Computed values

Q: What does HSE06 give for cubic Sm3Sb5O12 (space group I-43m) (remark: 4f levels left out)?
A: The calculated least direct gap is 4.26 eV, the calculated band gap with spin-orbit coupling is 4.25 eV and the calculated least direct gap with spin-orbit coupling is 4.25 eV.

Task: estimate the r2SCAN result for orthorhombic KNpTaO6 (space group Imma).
Answer: calculated least direct gap 1.92 eV and calculated band gap with spin-orbit coupling 1.59 eV

Task: estimate the HSE06 result for monoclinic Fr2AmCl8 (space group C2/m).
Answer: calculated least direct gap 2.11 eV

Q: What does HSE06+D3 give for tetragonal AuBTe2 (space group I-42d)?
A: The calculated least direct gap is 1.58 eV, the calculated band gap with spin-orbit coupling is 1.36 eV, the density is 8.50 g/cm³ and the energy above competing phases is 234 meV/atom.

Task: estimate the HSE06 result for triclinic K9Sm3Si12O32F2 (space group P-1) (remark: 4f levels left out).
Answer: calculated least direct gap 6.33 eV

Task: estimate the GW (G0W0 from r2SCAN) result for ZrO2 (space group P42/nmc).
Answer: calculated least direct gap 6.15 eV, quasiparticle weight at valence top 0.77, quasiparticle weight at conduction bottom 0.81, calculated band gap with spin-orbit coupling 6.06 eV and calculated least direct gap with spin-orbit coupling 6.14 eV
When it is measured, the band gap is 5.8 eV (tetragonal). When ZrO2 (tetragonal, P42/nmc) is measured, the smallest direct gap is 5.87 eV (film, nanostructure, 5 nm layers in Al2O3 nanolaminate, Al2O3 absorption subtracted, optical transmission and reflection).

Q: What does HSE06 give for Cs2Rh2NpS6 (space group C2/m)?
A: The calculated least direct gap is 2.28 eV.

Task: estimate the HSE06 result for tetragonal Sr2CaSbN (space group P4/mmm).
Answer: calculated least direct gap 0.80 eV, calculated band gap with spin-orbit coupling 0.69 eV and calculated least direct gap with spin-orbit coupling 0.69 eV

Q: What does HSE06 give for LiNO3 (space group R-3c)?
A: The calculated least direct gap is 5.65 eV.

Task: estimate the HSE06 result for Sr3CdO4 (space group Pm-3m).
Answer: calculated least direct gap 2.13 eV

Task: estimate the HSE06 result for orthorhombic Co2CrS4 (space group Imma).
Answer: calculated least direct gap 1.80 eV

Task: estimate the HSE06 result for monoclinic KBS4O12Cl4 (space group Cc).
Answer: calculated least direct gap 6.61 eV and calculated band gap with spin-orbit coupling 6.59 eV

Q: What does HSE06 give for rhombohedral GdCuO3 (space group R-3c)?
A: The calculated least direct gap is 2.36 eV.

Q: What does r2SCAN+U give for orthorhombic MgVSiO4 (space group Imma)?
A: The calculated least direct gap is 2.17 eV.

Task: estimate the r2SCAN+U result for orthorhombic FeSc2NpO8 (space group Cmmm).
Answer: calculated least direct gap 1.23 eV and calculated band gap with spin-orbit coupling 0.99 eV

Task: estimate the r2SCAN+U+rVV10 result for triclinic FePoBr6 (space group P-1).
Answer: calculated least direct gap 2.59 eV and calculated band gap with spin-orbit coupling 1.34 eV

Task: estimate the HSE06 result for monoclinic Li2PuF8 (space group C2/m).
Answer: calculated least direct gap 2.70 eV

Q: What does r2SCAN give for monoclinic Sc2NiPtSb2 (space group Pm)?
A: The calculated least direct gap is 0.41 eV and the calculated band gap with spin-orbit coupling is 0.13 eV.

Task: estimate the HSE06 result for NiBrCl2 (space group P-1).
Answer: calculated least direct gap 2.31 eV

Q: What does HSE06 give for tetragonal AcScO2Se (space group P4mm)?
A: The calculated least direct gap is 4.42 eV, the calculated band gap with spin-orbit coupling is 3.47 eV and the calculated least direct gap with spin-orbit coupling is 4.20 eV.

Q: What does HSE06 give for rhombohedral K2Hf(BO3)2 (space group R-3m)?
A: The calculated least direct gap is 5.84 eV, the calculated band gap with spin-orbit coupling is 5.83 eV and the calculated least direct gap with spin-orbit coupling is 5.83 eV.

Q: What does HSE06 give for AgCu2PSe4 (space group I-42m)?
A: The calculated least direct gap is 1.25 eV and the calculated band gap with spin-orbit coupling is 1.22 eV.

Task: estimate the r2SCAN+rVV10 result for rhombohedral CaMgAsBr (space group R-3m).
Answer: calculated least direct gap 2.96 eV

Task: estimate the HSE06 result for Rb2LiRuCl6 (space group P-3m1).
Answer: calculated least direct gap 2.07 eV

Q: What does HSE06 give for orthorhombic butter of arsenic (space group P2_12_12_1)?
A: The calculated least direct gap is 5.26 eV and the calculated band gap with spin-orbit coupling is 4.88 eV.

Task: estimate the HSE06 result for tetragonal Ba3GeO5 (space group I4/mcm).
Answer: calculated least direct gap 4.58 eV, density 6.02 g/cm³ and energy above competing phases 6 meV/atom
In experiments on Ba3GeO5 (tetragonal), the density is 5.79 g/cm³.

Q: What does HSE06 give for tetragonal sodium metatantalate?
A: The calculated least direct gap is 4.21 eV and the calculated band gap with spin-orbit coupling is 3.66 eV.
When NaTaO3 (orthorhombic perovskite, Pnma) is measured, the band gap is 4.0 eV. When NaTaO3 (perovskite, Pnma) is measured, the band gap is 3.96 eV.

Task: estimate the HSE06 result for monoclinic Ca2ZrMoO6 (space group P2_1/c).
Answer: calculated least direct gap 1.69 eV

Task: estimate the GW (G0W0 from r2SCAN) result for rhombohedral Te4O9 (space group R-3).
Answer: calculated least direct gap 4.33 eV, quasiparticle weight at valence top 0.78, quasiparticle weight at conduction bottom 0.81, calculated band gap with spin-orbit coupling 4.16 eV and calculated least direct gap with spin-orbit coupling 4.30 eV

Task: estimate the r2SCAN+rVV10 result for Ti(H2PO4)(PO4) (space group P21/c).
Answer: calculated least direct gap 3.35 eV

Q: What does HSE06 give for cubic K2LiEuCl6 (space group Fm-3m)?
A: The calculated least direct gap is 2.48 eV.

Q: What does HSE06 give for tetragonal Sc2Ti2O5Se2 (space group I4/mmm)?
A: The calculated least direct gap is 1.29 eV, the calculated band gap with spin-orbit coupling is 1.16 eV and the calculated least direct gap with spin-orbit coupling is 1.16 eV.